## Mg6TiY [P4/mmm, No. 123]
r2SCAN meta-GGA results
energy above hull (E_hull): 52 meV/atom
cohesion energy: 2.38 eV per atom
density of states at the Fermi energy: 0.29 per eV per atom
γ_band: 5.36 mJ/(mol K²)
ρ: 2.56 g/cc

## AgIn2 [Fm-3m, No. 225]
r2SCAN meta-GGA results
coefficient of linear expansion at 300 K averaged over the three principal axes: 22.92 ×10⁻⁶ K⁻¹
Grüneisen parameter at 300 K: 2.165
Cp at 300 K: 77.49 J/(mol K)
standard entropy at 298.15 K: 143.04 J/(mol K)

## HfTiW6 [Cmmm]
PBEsol+DMFT results
Sommerfeld constant: 14.344 mJ/(mol K²)

## ordered W0.5Mo0.5Al [Pm, No. 6]
PBEsol+DMFT results
Sommerfeld constant: 2.544 mJ/(mol K²)

## AlO4Pt [I41md, No. 109]
r2SCAN meta-GGA results
phonon entropy at 50 K: 2.4 J/(mol K)
phonon entropy at 100 K: 13.8 J/(mol K)
phonon entropy at 200 K: 48.0 J/(mol K)
phonon entropy at 298 K: 82.8 J/(mol K)
phonon entropy at 600 K: 166.2 J/(mol K)
phonon entropy at 1000 K: 237.6 J/(mol K)

## AgAl3Y2Zn4 [P-4m2, No. 115]
r2SCAN meta-GGA results
energy above hull (E_hull): 56 meV/atom
cohesion energy: 3.15 eV per atom
density of states at the Fermi energy: 0.34 per eV per atom
γ_band: 8.1 mJ/(mol K²)
ρ: 5.61 g/cc

## Co4FeGa [C2/m, No. 12]
r²SCAN, harmonic results
vibrational entropy S_vib at 298 K (r2SCAN): 162.0 J/(mol K)
r2SCAN wavenumber of the highest optical mode at Γ excluding the non-analytical term: 297 1/cm
largest-magnitude imaginary frequency in the r2SCAN phonon spectrum (shown as negative, 0 if none): 0 1/cm
r2SCAN wavenumber of the lowest Γ-point optical phonon (negative when imaginary): 143 1/cm
r²SCAN mean phonon frequency: 208 1/cm
zero-point energy EZP from r2SCAN phonons: 38.7 meV/atom

## FeCr2S4 (iron chromium sulfide) [C2/m, No. 12], (010) slab, 4.7 Å thick film
PBEsol+DMFT results
Sommerfeld constant: 51.303 mJ/(mol K²)

## Ag3Se8Sn3 [R-3m, No. 166]
r²SCAN+rVV10 results
energy above hull (E_hull): 32 meV/atom
cohesion energy: 3.26 eV per atom
density of states at the Fermi energy: 0.46 per eV per atom
γ_band: 15.0 mJ/(mol K²)
ρ: 6.13 g/cc
formation energy with SOC: -0.293 eV per atom

## Ag7Al2Ca3 [R-3m, No. 166]
r2SCAN meta-GGA results
energy above hull (E_hull): 28 meV/atom
cohesion energy: 3.04 eV per atom
density of states at the Fermi energy: 0.40 per eV per atom
γ_band: 11.3 mJ/(mol K²)
ρ: 6.19 g/cc

## Ag4Si4Y3 [Immm, No. 71]
r2SCAN meta-GGA results
energy above hull (E_hull): 4 meV/atom
cohesion energy: 4.40 eV per atom
density of states at the Fermi energy: 0.21 per eV per atom
γ_band: 5.4 mJ/(mol K²)
ρ: 6.36 g/cc

## InF (indium monofluoride) [Pnma, No. 62]
r²SCAN+rVV10 results
energy above hull (E_hull): 69 meV/atom
cohesion energy: 3.59 eV per atom
density of states at the Fermi energy: 0.07 per eV per atom
γ_band: 0.34 mJ/(mol K²)
ρ: 5.88 g/cc